orthorhombic HgSnSe in Cmme, orthorhombic by r²SCAN+rVV10 -> unit cell volume (12 atoms) 318.6 Å³
orthorhombic GaAl₄Sb₅ in Imm2, orthorhombic by PET-OMAD-S+D3(BJ) (machine-learned potential) -> unit cell volume 561.3 Å³, number of formula units Z 2, volume per atom 28.06 Å³
hexagonal Hf₂CrB₆ in P6/mmm, hexagonal by SevenNet-0 (machine-learned potential) -> unit cell volume 82.62 Å³, number of formula units Z 1